Calculated properties

1. monoclinic SrGa2Ge2O8 in P2_1/c, H(i), in the growth that favours it most: r2SCAN with HSE06 band edges formation energy (charge +1, Fermi level at VBM) -2.40 eV, formation energy (charge -1, Fermi level at VBM) 6.15 eV
2. BaCaZnP2 in Cmc21, P vacancy, site 4a at 0 0.45 0.51, in the growth that favours it most: r2SCAN+rVV10 with HSE06 band edges (remark: further charges may be stable) formation energy (charge +2, Fermi level at VBM) -0.01 eV, formation energy (charge +1, Fermi level at VBM) 0.45 eV, formation energy (charge 0, Fermi level at VBM) 1.63 eV
3. double perovskite La2MgGeO6, V(La), in the growth that favours it most: r2SCAN with HSE06 band edges formation energy (charge +3, Fermi level at VBM) 4.22 eV, formation energy (charge +1, Fermi level at VBM) 4.75 eV, formation energy (charge 0, Fermi level at VBM) 5.71 eV, formation energy (charge -1, Fermi level at VBM) 6.89 eV, formation energy (charge -2, Fermi level at VBM) 7.24 eV, formation energy (charge -3, Fermi level at VBM) 8.75 eV
4. monoclinic Lu2WO6 in P2/c, Zr(Lu), site 4g at 0.3 0.32 0.92, in the growth that favours it most: r2SCAN with HSE06 band edges (remark: further charges may be stable) formation energy (charge +1, Fermi level at VBM) -3.59 eV, formation energy (charge 0, Fermi level at VBM) 0.15 eV
5. moganite (SiO2) in C2/c, F(O), site 8f at 0.11 0.16 0.93, in the growth that favours it most: r2SCAN with HSE06 band edges (remark: further charges may be stable) formation energy (charge +1, Fermi level at VBM) -2.85 eV, formation energy (charge 0, Fermi level at VBM) 2.44 eV, formation energy (charge -1, Fermi level at VBM) 7.62 eV
6. monoclinic Ca5SeS4 in C2/m, Mn(Ca), site 4i at 0.4 0 0.6, in the growth that favours it most: r2SCAN with HSE06 band edges formation energy (charge -1, Fermi level at VBM) 3.89 eV
7. monoclinic Ba2Sr3As4 in P2_1/c, V(As), site 4e at 0.0 0.11 0.61, in the growth that favours it most: r2SCAN+rVV10 with HSE06 band edges (remark: further charges may be stable) formation energy (charge +1, Fermi level at VBM) -0.02 eV
8. cubic Mg3ZnTe4 in P-43m, substitutional vanadium impurity at the Mg site, in the growth that favours it most: r2SCAN+rVV10 with HSE06 band edges formation energy (charge +3, Fermi level at VBM) 0.91 eV, formation energy (charge +2, Fermi level at VBM) 0.25 eV, formation energy (charge +1, Fermi level at VBM) -0.02 eV, formation energy (charge 0, Fermi level at VBM) 1.19 eV, formation energy (charge -1, Fermi level at VBM) 3.91 eV, formation energy (charge -2, Fermi level at VBM) 7.43 eV
9. 2H-MoSeS, S(Mo), in the growth that favours it most: r2SCAN+rVV10 with HSE06 band edges (remark: further charges may be stable) formation energy (charge +1, Fermi level at VBM) 4.04 eV, formation energy (charge 0, Fermi level at VBM) 3.85 eV, formation energy (charge -1, Fermi level at VBM) 4.60 eV, formation energy (charge -2, Fermi level at VBM) 5.90 eV
10. monoclinic MgZn2Te3 in Cc, Al(Zn), site 4a at 0.0 0.42 -0.0, in the growth that favours it most: r2SCAN+rVV10 with HSE06 band edges formation energy (charge +1, Fermi level at VBM) -1.09 eV, formation energy (charge -1, Fermi level at VBM) 3.45 eV
11. Pb5ZrTi4O15 in Cmm2, Eu on Pb's site, site 4e at 0 0.2 -0.01, in the growth that favours it most: r2SCAN with HSE06 band edges formation energy (charge +1, Fermi level at VBM) -1.46 eV, formation energy (charge 0, Fermi level at VBM) 0.15 eV
12. orthorhombic Be2PN3 in Cmc2_1, C(N), site 4a at 0 0.35 0.86, in the growth that favours it most: r2SCAN with HSE06 band edges formation energy (charge +1, Fermi level at VBM) 1.59 eV, formation energy (charge 0, Fermi level at VBM) 2.16 eV, formation energy (charge -1, Fermi level at VBM) 4.04 eV
13. monoclinic Cu2GaAlSe2S2 in C2, V(Se), in the growth that favours it most: r2SCAN with HSE06 band edges formation energy (charge +2, Fermi level at VBM) 1.32 eV, formation energy (charge +1, Fermi level at VBM) 2.48 eV, formation energy (charge 0, Fermi level at VBM) 2.12 eV, formation energy (charge -1, Fermi level at VBM) 3.61 eV, formation energy (charge -2, Fermi level at VBM) 5.59 eV
14. rhombohedral SrCaNF in R3m, La(Sr), in the growth that favours it most: r2SCAN with HSE06 band edges (remark: further charges may be stable) formation energy (charge +1, Fermi level at VBM) -1.75 eV, formation energy (charge -1, Fermi level at VBM) 3.63 eV
15. BiAsO4 in P21/c, Sn on Bi's site, in the growth that favours it most: r2SCAN with HSE06 band edges formation energy (charge 0, Fermi level at VBM) 2.02 eV, formation energy (charge -1, Fermi level at VBM) 4.36 eV
16. diopside-type CaMgGe2O6, N(O), site 8f at 0.14 0.03 0.01, in the growth that favours it most: r2SCAN with HSE06 band edges formation energy (charge +3, Fermi level at VBM) -0.18 eV, formation energy (charge +2, Fermi level at VBM) 0.71 eV, formation energy (charge +1, Fermi level at VBM) 1.17 eV, formation energy (charge 0, Fermi level at VBM) 2.78 eV, formation energy (charge -1, Fermi level at VBM) 4.89 eV
17. triclinic YAg2GaS4 in P1, V(Y), site 1a at 0.86 0.08 0.44, in the growth that favours it most: r2SCAN with HSE06 band edges (remark: further charges may be stable) formation energy (charge +1, Fermi level at VBM) 0.96 eV, formation energy (charge -1, Fermi level at VBM) 2.26 eV, formation energy (charge -2, Fermi level at VBM) 3.22 eV, formation energy (charge -3, Fermi level at VBM) 4.05 eV
18. monoclinic Rb2Ag4S3 in C2/m, S(i), in the growth that favours it most: r2SCAN with HSE06 band edges (remark: further charges may be stable) formation energy (charge 0, Fermi level at VBM) 0.92 eV, formation energy (charge -2, Fermi level at VBM) 3.45 eV
19. monoclinic Ga3AlN4 in Pm, Co(Ga), site 1b at 0.0 0.5 0.5, in the growth that favours it most: r2SCAN with HSE06 band edges formation energy (charge +2, Fermi level at VBM) 1.05 eV, formation energy (charge +1, Fermi level at VBM) 1.59 eV, formation energy (charge 0, Fermi level at VBM) 2.45 eV, formation energy (charge -1, Fermi level at VBM) 4.50 eV
20. monoclinic In(NO3)3 in Cc, Sn(In), in equilibrium with the phases into which the crystal would decompose: r2SCAN with HSE06 band edges formation energy (charge +1, Fermi level at VBM) -0.22 eV, formation energy (charge 0, Fermi level at VBM) 2.77 eV, formation energy (charge -1, Fermi level at VBM) 5.48 eV
21. antifluorite Mg2Ge, Ge(i), in the growth that favours it most: r2SCAN with HSE06 band edges (remark: further charges may be stable) formation energy (charge +2, Fermi level at VBM) 1.48 eV, formation energy (charge +1, Fermi level at VBM) 1.96 eV, formation energy (charge 0, Fermi level at VBM) 2.46 eV
22. triclinic Na4GeO4 in P-1, Yb(Na), site 2i at 0.26 0.24 0.01, in the growth that favours it most: r2SCAN with HSE06 band edges (remark: further charges may be stable) formation energy (charge +2, Fermi level at VBM) -4.01 eV, formation energy (charge +1, Fermi level at VBM) -1.94 eV
23. double perovskite Ba2YSbO6 in Fm-3m, Mn(Sb), in the growth that favours it most: r2SCAN with HSE06 band edges formation energy (charge +2, Fermi level at VBM) -0.04 eV, formation energy (charge +1, Fermi level at VBM) 0.41 eV, formation energy (charge -1, Fermi level at VBM) 2.27 eV, formation energy (charge -2, Fermi level at VBM) 6.23 eV, formation energy (charge -3, Fermi level at VBM) 10.85 eV
24. antifluorite K2PtCl6 in Fm-3m, S(Cl), in equilibrium with the phases into which the crystal would decompose: r2SCAN+rVV10 with HSE06 band edges formation energy (charge +3, Fermi level at VBM) 1.73 eV, formation energy (charge +1, Fermi level at VBM) 1.07 eV, formation energy (charge 0, Fermi level at VBM) 2.24 eV, formation energy (charge -1, Fermi level at VBM) 4.97 eV
25. ZnTe in P63mc, O on Te's site, site 2b at 1/3 2/3 0.84, in the growth that favours it most: r2SCAN+rVV10 with HSE06 band edges formation energy (charge 0, Fermi level at VBM) 1.61 eV, formation energy (charge -1, Fermi level at VBM) 3.42 eV, formation energy (charge -2, Fermi level at VBM) 5.59 eV
26. monoclinic Cd3Se2S in Cc, In(Cd), site 4a at 0.0 0.24 0.51, in the growth that favours it most: r2SCAN+rVV10 with HSE06 band edges formation energy (charge +1, Fermi level at VBM) -1.35 eV, formation energy (charge 0, Fermi level at VBM) 0.32 eV
27. trigonal Mg2CdO3 in P-3m1, V(Mg), in the growth that favours it most: r2SCAN with HSE06 band edges formation energy (charge +2, Fermi level at VBM) 3.14 eV, formation energy (charge -1, Fermi level at VBM) 4.87 eV, formation energy (charge -2, Fermi level at VBM) 6.50 eV
28. MgGa2SiN4 in I-42m, Ga on Mg's site, in the growth that favours it most: r2SCAN with HSE06 band edges formation energy (charge +1, Fermi level at VBM) -2.75 eV, formation energy (charge 0, Fermi level at VBM) 1.40 eV
29. AgIn5Se8 in P-42m, interstitial Ag, in the growth that favours it most: r2SCAN+rVV10 with HSE06 band edges formation energy (charge +2, Fermi level at VBM) -0.43 eV, formation energy (charge +1, Fermi level at VBM) -0.81 eV, formation energy (charge 0, Fermi level at VBM) 0.36 eV
30. cubic ZnBe3Se4 in P-43m, Zn(Be), in the growth that favours it most: r2SCAN with HSE06 band edges formation energy (charge 0, Fermi level at VBM) 0.08 eV, formation energy (charge -2, Fermi level at VBM) 8.05 eV
31. rhombohedral ScWN3 in R3c, V(W), in equilibrium with the phases into which the crystal would decompose: r2SCAN with HSE06 band edges (remark: further charges may be stable) formation energy (charge +2, Fermi level at VBM) 0.67 eV, formation energy (charge +1, Fermi level at VBM) 2.86 eV, formation energy (charge 0, Fermi level at VBM) 4.53 eV, formation energy (charge -4, Fermi level at VBM) 12.24 eV, formation energy (charge -5, Fermi level at VBM) 14.24 eV, formation energy (charge -6, Fermi level at VBM) 15.26 eV
32. monoclinic AlTaO4 in C2/m, Co(Ta), in the growth that favours it most: r2SCAN with HSE06 band edges formation energy (charge +2, Fermi level at VBM) 1.65 eV, formation energy (charge +1, Fermi level at VBM) 2.18 eV, formation energy (charge 0, Fermi level at VBM) 3.39 eV, formation energy (charge -1, Fermi level at VBM) 5.05 eV, formation energy (charge -2, Fermi level at VBM) 7.99 eV, formation energy (charge -3, Fermi level at VBM) 13.15 eV